{"compound": "RbLiSn2O3", "space_group": "R-3c", "method": "r²SCAN+rVV10", "volume of the unit cell (hexagonal axes, Z = 6) [Å³]": 809.8}
{"compound": "stannite-type SnZnCu₂Se₄", "method": "r²SCAN0", "conventional cell volume (16 atoms) [Å³]": 368.2}